DFT results

Bi2Ge3Te6 (No. 166); r2SCAN+rVV10; E_exfol 19.5 meV Å⁻²; E_exfoliation 28 meV atom⁻¹; depth of the monolayer valence band maximum below the vacuum level 5.02 eV; electron affinity (EA) of a single layer 4.18 eV
TiNbSe (No. 129); r2SCAN+rVV10; E_exfol 30.2 meV Å⁻²; E_exfoliation 57 meV atom⁻¹; monolayer density of states at the Fermi level 0.49 per eV per atom; Φ_monolayer 4.42 eV; layer thickness between outermost atomic planes 7.05 angstrom
ZrCl2 (No. 160); r2SCAN+rVV10; E_exfol 16.6 meV Å⁻²; E_exfoliation 55 meV atom⁻¹; depth of the monolayer valence band maximum below the vacuum level 4.20 eV; electron affinity (EA) of a single layer 3.01 eV
Li2ReBr6 (No. 162); r2SCAN+rVV10; E_exfol 12.8 meV Å⁻²; exfoliation energy without dispersion correction 1.93 meV Å⁻²